r²SCAN+rVV10 gives Ba(SCN)Cl·H2O (space group Pnma) a mean Ba Bader volume of 25.4 Å³, a mean C Bader volume of 11.1 Å³, a mean O Bader volume of 18.0 Å³, a mean N Bader volume of 18.3 Å³, a mean H Bader volume of 2.3 Å³ and a mean S Bader volume of 28.3 Å³. r2SCAN predicts that NaBe2(BO3)F2 (space group C2) has a mean Na Bader volume of 9.2 Å³, a mean Be Bader volume of 1.3 Å³, a mean B Bader volume of 1.6 Å³, a mean O Bader volume of 15.1 Å³ and a mean F Bader volume of 17.2 Å³. r2SCAN gives Ta3W2Mo (space group P4/mmm) a mean Ta Bader volume of 14.9 Å³, a mean W Bader volume of 19.0 Å³ and a mean Mo Bader volume of 17.6 Å³. r²SCAN+rVV10 predicts that LaAgSb2 (space group P4/nmm) has a mean La Bader volume of 22.9 Å³, a mean Ag Bader volume of 20.3 Å³ and a mean Sb Bader volume of 31.2 Å³. r2SCAN predicts that KNaY2F8 (space group Pmmm) has a mean K Bader volume of 16.7 Å³, a mean Na Bader volume of 8.8 Å³, a mean Y Bader volume of 12.1 Å³ and a mean F Bader volume of 14.8 Å³. r2SCAN predicts that Ga3Sn (space group Fm-3m) has a mean Ga Bader volume of 19.5 Å³ and a mean Sn Bader volume of 24.2 Å³. r2SCAN gives Sc2Zn3Ga4 (space group Cmce) a mean Sc Bader volume of 12.6 Å³, a mean Zn Bader volume of 16.1 Å³ and a mean Ga Bader volume of 19.3 Å³. r²SCAN+rVV10 gives C10H10Cl2N2 (space group C2/c) a mean C Bader volume of 10.2 Å³, a mean H Bader volume of 4.7 Å³, a mean N Bader volume of 12.7 Å³ and a mean Cl Bader volume of 32.8 Å³.